WOF3 [P2_12_12_1], at 600 K by r2SCAN+U -> phonon thermal conductivity 1.4 W/m·K, isotopically pure lattice thermal conductivity 1.4 W/m·K, κ_lat (grain size 100 nm) 1.3 W/m·K, phononic thermal diffusivity 0.47 mm²/s, CV per unit volume 2.95 MJ/(m³ K), anharmonic phonon linewidth as a percentage of phonon frequency (weighted by heat capacity) 5.8
β-KBiSe2, at 300 K by r2SCAN+rVV10 -> phonon thermal conductivity 1.8 W/m·K, isotopically pure lattice thermal conductivity 1.9 W/m·K, κ_lat (grain size 100 nm) 1.6 W/m·K, phononic thermal diffusivity 1.4 mm²/s, CV per unit volume 1.35 MJ/(m³ K), anharmonic phonon linewidth as a percentage of phonon frequency (weighted by heat capacity) 4.5
ZrMo2O8 [C2/m], at 300 K by r2SCAN+rVV10 -> a-axis lattice thermal conductivity 2.1 W/m·K, b-axis lattice thermal conductivity 2.8 W/m·K, κ_lat (c axis) 1.5 W/m·K
PtTe2F [C2/m], at 300 K by r2SCAN+rVV10 -> phonon thermal conductivity 4.6 W/m·K, isotopically pure lattice thermal conductivity 4.6 W/m·K, κ_lat (grain size 100 nm) 3.4 W/m·K, phononic thermal diffusivity 2.6 mm²/s, CV per unit volume 1.74 MJ/(m³ K), anharmonic phonon linewidth as a percentage of phonon frequency (weighted by heat capacity) 1.9